Computed values

compound, symmetry, method, remark, result
Mg₆Se₅Te, R3, PET-OMAD-S (machine-learned potential), -, "volume of the conventional unit cell (hexagonal axes, 36 atoms) 980.7 Å³; volume per atom 27.24 Å³"
LaPtGe₂Si, I4mm, optB88-vdW, -, volume of the conventional unit cell 201.8 Å³; number of formula units Z 2
In₅P₄As, I-4m2, PET-OMAD-S (machine-learned potential), -, volume of the conventional unit cell 519.1 Å³; number of formula units Z 2
Ba-Ag-Cu compound Ba₂AgCu₂, R-3m, r²SCAN+SOC, -, volume of the conventional unit cell (hexagonal axes) 500.6 Å³; number of formula units Z 3
Y₂BiGaO₅ (yttrium bismuth gallium oxide), P-6m2, DFT (r2SCAN), -, volume of the conventional unit cell (9 atoms) 135.3 Å³; volume per atom 15.03 Å³
Al4PSb2As, I-4, MACE-MPA-0 (machine-learned potential), -, volume of the conventional unit cell 406.4 Å³; number of formula units Z 2
SnSi₂N₄, P2₁/m, GFN1-xTB (tight binding), doubtful: it relaxed to a cell whose proportions differ from the given one's by over 8%, volume of the conventional unit cell 171.2 Å³; number of formula units Z 2
Li₂SrSnSe₄ (lithium strontium tin selenide), I-42m, DFT (r2SCAN), -, volume of the conventional unit cell 411.3 Å³; number of formula units Z 2; volume per atom 25.71 Å³
Fe-Pd compound FePd₃, P4/mmm, DFT (PBEsol), -, volume of the conventional unit cell 55.87 Å³; number of atoms in the cell 4; volume per atom 13.97 Å³
Y₂Mn₃Ge (yttrium manganese germanide), R-3m, DFT (r2SCAN), -, "volume of the conventional unit cell (hexagonal axes, 18 atoms) 354.2 Å³"
Li₂MgTiS₄ (lithium magnesium titanium sulfide), I-4, DFT (r2SCAN), -, volume of the conventional unit cell (Z = 2) 342.6 Å³
Zr₅Nb₂N₇ (zirconium niobium nitride), C2/m, DFT (PBE), -, volume of the conventional unit cell (Z = 2) 329.4 Å³
CsBiS₂ (cesium bismuth sulfide), R-3m, vdW-DF-C09, -, volume of the conventional unit cell (hexagonal axes) 360.5 Å³; number of atoms in the cell 12
Fe-Pd-Cu compound Fe₅Pd₆Cu, Immm, DFT (r2SCAN), -, volume of the conventional unit cell (24 atoms) 327.8 Å³
BaTiS₃ (barium titanium sulfide), Cc, r²SCANh, -, volume of the conventional unit cell 473.2 Å³; number of atoms in the cell 20; volume per atom 23.66 Å³
Heusler Co₂MnTi, Fm-3m, PET-OMat-S (machine-learned potential), -, volume of the conventional unit cell (Z = 4) 199.9 Å³; volume per atom 12.50 Å³
K-Pd-Bi compound KPd₃Bi₄, P-3m1, DFT (r2SCAN), -, volume of the conventional unit cell 216.8 Å³; number of atoms in the cell 8
SnHg₂Cd₂S₅ (tin mercury cadmium sulfide), Imm2, DFT-LDA, -, volume of the conventional unit cell (Z = 2) 517.2 Å³
CsTlF2, R-3m, hybrid DFT (HSE06), -, volume of the conventional unit cell (hexagonal axes) 302.6 Å³; number of atoms in the cell 12
Hf-Rh-Pt-In compound HfRhPtIn, I-4m2, DFT (PBEsol), -, volume of the conventional unit cell (Z = 2) 133.9 Å³
Lu₆Zr₂₁C₂₆ (lutetium zirconium carbide), Fm-3m, DFT (r2SCAN), -, volume of the conventional unit cell (Z = 4) 2881 Å³; volume per atom 13.59 Å³
Hf₄Al₂CN, P-3m1, PET-OMat-S (machine-learned potential), -, volume of the conventional unit cell 130.2 Å³; number of atoms in the cell 8
Hf₂ZrNi₄As₄ (hafnium zirconium nickel arsenide), Pm, DFT (r2SCAN), -, volume of the conventional unit cell 174.8 Å³; number of atoms in the cell 11
In₄Te₃ (indium telluride), R-3m, DFT-LDA, -, volume of the conventional unit cell (hexagonal axes) 606.7 Å³; number of atoms in the cell 21